Crystal  Space group  Functional  Remark  Result
orthorhombic InSe  Pnnm, No. 58  r2SCAN50  -  volume of the unit cell 219.5 Å³; number of atoms in the cell 8
In4Ga2Se5S  P3m1  r2SCAN+D3(BJ)  -  conventional cell volume (12 atoms) 327.2 Å³
tetragonal Ta2AlO6  P42/mnm, No. 136  r2SCAN  -  volume of the unit cell (18 atoms) 192.4 Å³
tetragonal TaPt2  I4/mmm, No. 139  MACE-MPA-0 (machine-learned potential)  -  conventional cell volume (6 atoms) 98.91 Å³
orthorhombic ZrTi2N3  Immm, No. 71  PBEsol  -  unit cell volume 122.4 Å³; number of formula units Z 2; volume per atom 10.20 Å³
tetragonal Ca4BiAs  I4mm, No. 107  PBEsol  -  cell volume V 352.4 Å³; number of formula units Z 2; volume per atom 29.36 Å³
rhombohedral CdTi2C  R3m, No. 160  HSE06  -  unit cell volume (hexagonal axes, 12 atoms) 178.5 Å³; volume per atom 14.88 Å³
orthorhombic Ca2Ni3Ge2  Pmma, No. 51  r2SCAN  -  unit cell volume 249.3 Å³; number of atoms in the cell 14
monoclinic LiCaGaN2  P21/c, No. 14  HSE06  -  unit cell volume (Z = 4) 233.9 Å³
orthorhombic SrCo2O3  Cmmm, No. 65  HSE06  -  cell volume 157.0 Å³; number of atoms in the cell 12
UZr2N3  Pnma  r2SCAN  -  cell volume (Z = 4) 308.9 Å³; volume per atom 12.87 Å³
hexagonal CsCdP  P63/mmc, No. 194  PBEsol  -  volume of the conventional unit cell 189.3 Å³; number of atoms in the cell 6
monoclinic Mg6Cd2Zn4Te3S9  Pm, No. 6  PBEsol  -  unit cell volume 576.0 Å³; number of atoms in the cell 24
TiO2  Fd-3m  rev-vdW-DF2  -  unit cell volume (Z = 8) 591.0 Å³
cubic La2SbSe  Fd-3m, No. 227  PBEsol  -  unit-cell volume 1945 Å³; number of formula units Z 16
tetragonal Zr2GeSiO8  I-4, No. 82  PBEsol  -  conventional cell volume 242.5 Å³; number of formula units Z 2
tetragonal BaTa4C6  P4/mmm, No. 123  WC  -  volume of the conventional unit cell (Z = 1) 163.9 Å³; volume per atom 14.90 Å³
trigonal KCo3O6  P-31m, No. 162  r2SCAN+U  -  unit cell volume (10 atoms) 130.2 Å³
cubic Ni  Fm-3m, No. 225  EAM (force field)  -  unit cell volume 43.61 Å³; number of atoms in the cell 4
SrK2O2  C2/m  vdW-DF-C09  doubtful: it relaxed to a cell whose proportions differ from the given one's by over 8%  conventional cell volume 205.4 Å³; number of atoms in the cell 10; volume per atom 20.54 Å³
orthorhombic CsLi4Cl5  Cmmm, No. 65  r2SCAN  -  unit cell volume 447.4 Å³; number of formula units Z 2
rhombohedral Mo4Ge3Sn  R3m, No. 160  PET-MAD-S 1.6 (machine-learned potential)  -  volume of the unit cell (hexagonal axes, 24 atoms) 426.9 Å³; volume per atom 17.79 Å³
LiTaO3  Cmcm  PBE  -  conventional cell volume 287.9 Å³; number of atoms in the cell 20
Te7O6F30  R-3  r2SCAN+rVV10  -  unit-cell volume (hexagonal axes, 129 atoms) 1698 Å³